We ran HSE06 + spin-orbit coupling on RuMo<sub>2</sub>Se<sub>4</sub> (space group P-1, #2) and found that its undoped Seebeck coefficient with scattering by density of states (600 K) is 390 μV/K and its undoped Seebeck coefficient with scattering by density of states (900 K) is 293 μV/K. When CdZnO<sub>2</sub> (space group P-4m2, #115) is calculated with HSE06 + spin-orbit coupling, the undoped Seebeck coefficient with scattering by density of states (900 K) is -786 μV/K. When Ta<sub>3</sub>S<sub>2</sub> (space group Aem2, #39) is calculated with r²SCAN + spin-orbit coupling (remark: The undoped crystal's own electrons and holes change the coefficient by 10 μV/K or more up to 10²⁰ per cm³ at 300 K, up to 10²⁰ at 600 K and up to 10²¹ at 900 K, and the second set's often at heavier doping and lower temperature too. Those values hang on the overlap, and on giving electrons and holes the same relaxation time. r2SCAN can close a real gap. HSE06 gives these bands no gap), the undoped Seebeck coefficient with scattering by density of states (300 K) is -23 μV/K, the undoped Seebeck coefficient with scattering by density of states (600 K) is -23 μV/K and the undoped Seebeck coefficient with scattering by density of states (900 K) is -13 μV/K. We ran r²SCAN + spin-orbit coupling on Th<sub>2</sub>AlH<sub>4</sub> (space group I4/mcm, #140) (remark: The undoped crystal's own electrons and holes change the coefficient by 10 μV/K or more up to 10²¹ per cm³ at 300 K, up to 10²¹ at 600 K and up to 10²¹ at 900 K, and the second set's often at heavier doping and lower temperature too. Those values hang on the overlap, and on giving electrons and holes the same relaxation time. r2SCAN can close a real gap. HSE06 gives these bands no gap) and found that its undoped Seebeck coefficient with scattering by density of states (300 K) is 2 μV/K, its undoped Seebeck coefficient with scattering by density of states (600 K) is 1 μV/K and its undoped Seebeck coefficient with scattering by density of states (900 K) is 3 μV/K. We ran r²SCAN + spin-orbit coupling on Ag<sub>5</sub>InF<sub>8</sub> (space group C2/m, #12) (remark: The undoped crystal's own electrons and holes change the coefficient by 10 μV/K or more up to 10¹⁸ per cm³ at 600 K and up to 10²⁰ at 900 K, and the second set's often at heavier doping and lower temperature too. Those values, of which some even have their sign reversed, hang on the gap, and on giving electrons and holes the same relaxation time. r2SCAN usually makes a gap too narrow. HSE06 gives these bands a gap of 2.23 eV; The holes are so heavy that they may hop rather than move in bands, which the calculation assumes) and found that its undoped Seebeck coefficient with scattering by density of states (600 K) is -645 μV/K and its undoped Seebeck coefficient with scattering by density of states (900 K) is -420 μV/K. We ran r²SCAN + spin-orbit coupling on Ag<sub>4</sub>SiO<sub>4</sub> (space group P4<sub>2</sub>/n, #86) (remark: The undoped crystal's own electrons and holes change the coefficient by 10 μV/K or more up to 10¹⁸ per cm³ at 900 K, and the second set's often at heavier doping and lower temperature too. Those values hang on the gap, and on giving electrons and holes the same relaxation time. r2SCAN usually makes a gap too narrow. HSE06 gives these bands a gap of 1.84 eV) and found that its undoped Seebeck coefficient with scattering by density of states (600 K) is -683 μV/K and its undoped Seebeck coefficient with scattering by density of states (900 K) is -504 μV/K. When half-Heusler LiGaSi is calculated with HSE06 + spin-orbit coupling, the undoped Seebeck coefficient with scattering by density of states (300 K) is 356 μV/K, the undoped Seebeck coefficient with scattering by density of states (600 K) is 179 μV/K and the undoped Seebeck coefficient with scattering by density of states (900 K) is 150 μV/K. We ran r²SCAN + spin-orbit coupling on WMoO<sub>6</sub> (space group Amm2, #38) and found that its undoped Seebeck coefficient with scattering by density of states (900 K) is -945 μV/K. We ran r²SCAN + spin-orbit coupling on In<sub>6</sub>Se<sub>7</sub> (space group P2<sub>1</sub>/m, #11) (remark: The undoped crystal's own electrons and holes change the coefficient by 10 μV/K or more up to 10¹⁹ per cm³ at 300 K, up to 10¹⁹ at 600 K and up to 10²⁰ at 900 K, and the second set's often at heavier doping and lower temperature too. Those values, of which some even have their sign reversed, hang on the gap, and on giving electrons and holes the same relaxation time. r2SCAN usually makes a gap too narrow. HSE06 gives these bands a gap of 0.30 eV) and found that its undoped Seebeck coefficient with scattering by density of states (300 K) is -56 μV/K, its undoped Seebeck coefficient with scattering by density of states (600 K) is -46 μV/K and its undoped Seebeck coefficient with scattering by density of states (900 K) is -39 μV/K. When CsAgCl3 (space group I4/mmm) is calculated with r²SCAN + spin-orbit coupling (remark: The undoped crystal's own electrons and holes change the coefficient by 10 μV/K or more up to 10²¹ per cm³ at 300 K, up to 10²¹ at 600 K and up to 10²¹ at 900 K, and the second set's often at heavier doping and lower temperature too. Those values, of which some even have their sign reversed, hang on the overlap, and on giving electrons and holes the same relaxation time. r2SCAN can close a real gap. HSE06 gives these bands no gap), the undoped Seebeck coefficient with scattering by density of states (300 K) is 18 μV/K, the undoped Seebeck coefficient with scattering by density of states (600 K) is 30 μV/K and the undoped Seebeck coefficient with scattering by density of states (900 K) is 32 μV/K. We ran HSE06 + spin-orbit coupling on CuScZrS4 (space group Imma) and found that its undoped Seebeck coefficient with scattering by density of states (600 K) is -594 μV/K and its undoped Seebeck coefficient with scattering by density of states (900 K) is -400 μV/K. When ScIrSi (space group Pnma) is calculated with HSE06 + spin-orbit coupling, the undoped Seebeck coefficient with scattering by density of states (300 K) is 14 μV/K, the undoped Seebeck coefficient with scattering by density of states (600 K) is 24 μV/K and the undoped Seebeck coefficient with scattering by density of states (900 K) is 22 μV/K. We ran r²SCAN + spin-orbit coupling on InAlSb2 (space group R3m) (remark: The undoped crystal's own electrons and holes change the coefficient by 10 μV/K or more up to 10¹⁸ per cm³ at 900 K, and the second set's often at heavier doping and lower temperature too. Those values hang on the gap, and on giving electrons and holes the same relaxation time. r2SCAN usually makes a gap too narrow. HSE06 gives these bands a gap of 0.91 eV) and found that its undoped Seebeck coefficient with scattering by density of states (600 K) is -205 μV/K and its undoped Seebeck coefficient with scattering by density of states (900 K) is -114 μV/K. We ran HSE06 + spin-orbit coupling on AgInS<sub>2</sub> (space group R-3m, #166) and found that its undoped Seebeck coefficient with scattering by density of states (600 K) is -716 μV/K and its undoped Seebeck coefficient with scattering by density of states (900 K) is -490 μV/K. We ran r²SCAN + spin-orbit coupling on ZrSe3 (space group P21/m) (remark: The undoped crystal's own electrons and holes change the coefficient by 10 μV/K or more up to 10¹⁸ per cm³ at 600 K and up to 10¹⁹ at 900 K, and the second set's often at heavier doping and lower temperature too. Those values, of which some even have their sign reversed, hang on the gap, and on giving electrons and holes the same relaxation time. r2SCAN usually makes a gap too narrow. HSE06 gives these bands a gap of 0.93 eV) and found that its undoped Seebeck coefficient with scattering by density of states (300 K) is -28 μV/K, its undoped Seebeck coefficient with scattering by density of states (600 K) is -143 μV/K and its undoped Seebeck coefficient with scattering by density of states (900 K) is -160 μV/K. We ran r²SCAN + spin-orbit coupling on Ag<sub>2</sub>GaAlO<sub>4</sub> (space group I-4, #82) (remark: The undoped crystal's own electrons and holes change the coefficient by 10 μV/K or more up to 10¹⁸ per cm³ at 600 K and up to 10¹⁹ at 900 K, and the second set's often at heavier doping and lower temperature too. Those values, of which some even have their sign reversed, hang on the gap, and on giving electrons and holes the same relaxation time. r2SCAN usually makes a gap too narrow. HSE06 gives these bands a gap of 1.95 eV) and found that its undoped Seebeck coefficient with scattering by density of states (600 K) is -599 μV/K and its undoped Seebeck coefficient with scattering by density of states (900 K) is -380 μV/K. We ran HSE06 + spin-orbit coupling on Sr<sub>3</sub>Ca<sub>3</sub>As<sub>4</sub>P<sub>2</sub> (space group P-62m, #189) and found that its undoped Seebeck coefficient with scattering by density of states (300 K) is -454 μV/K, its undoped Seebeck coefficient with scattering by density of states (600 K) is -255 μV/K and its undoped Seebeck coefficient with scattering by density of states (900 K) is -192 μV/K. When ErAgSi (space group P-62m, #189) is calculated with hybrid DFT (HSE06), the undoped Seebeck coefficient with scattering by density of states (300 K) is -26 μV/K, the undoped Seebeck coefficient with scattering by density of states (600 K) is -33 μV/K and the undoped Seebeck coefficient with scattering by density of states (900 K) is -30 μV/K.